First-principles data

DFT (r2SCAN) predicts that intermetallic Mg4Ni2In3 (#12) has an elastic stiffness constant C11 of 98.7 GPa, an elastic stiffness constant C12 of 47.4 GPa, an elastic stiffness constant C13 of 35.8 GPa, an elastic stiffness constant C22 of 131 GPa, an elastic stiffness constant C23 of 55.1 GPa and an elastic stiffness constant C33 of 97.3 GPa. DFT (r2SCAN) gives YPdF6 (P-1) an elastic stiffness constant C24 of -11.8 GPa, an elastic stiffness constant C25 of -4.4 GPa, an elastic stiffness constant C26 of -0.8 GPa, an elastic stiffness constant C34 of -0.4 GPa, an elastic stiffness constant C35 of -3.9 GPa and an elastic stiffness constant C36 of 0.3 GPa.